Calculated properties

LDA run on Ag2Ca4CoCuN2 in I4/mmm (remark: another spin order may be lower) finished: net magnetic moment = 0.88 μB/formula unit
PBE run on LiMg14FeO16 in P4/mmm (remark: another spin order may be lower) finished: magnetic moment = 5.00 μB/formula unit
HSE06 run on BaNdN in P4/nmm (remark: another spin order may be lower) finished: magnetic moment per formula unit = 3.07 μB
r2SCAN run on CrVO4-type InPO4 in Cmcm finished: total magnetic moment = 0.00 μB/formula unit
r2SCAN run on Na2CS3 (disodium trithiocarbonate) in C2/c finished: total spin moment = 0.00 μB/formula unit
r2SCAN run on Y5Ru3 in P63/mcm (remark: the magnetic order is undecided) finished: net magnetic moment = 0.36 μB/formula unit
r2SCAN run on CMo2Si in P63/mmc finished: net moment = 0.00 μB/formula unit
r2SCAN run on wurtzite manganese mononitride (remark: other calculations of this phase find no net moment) finished: magnetic moment = 2.15 μB per formula unit
r2SCAN run on CDyFe2Si in Cmcm (remark: 4f moments left out) finished: total magnetic moment = 0.00 μB per formula unit
TASK run on NaCuF3 (sodium trifluorocuprate) in Pnma (remark: other calculations of this phase find no net moment) finished: magnetic moment = 1.0 μB/formula unit
r2SCAN run on Ba3LuO9Sb2 in I4/mmm finished: total magnetic moment = 0.00 μB per formula unit
r2SCAN run on Y2Al3 in Fdd2 finished: total magnetic moment = 0.18 μB per formula unit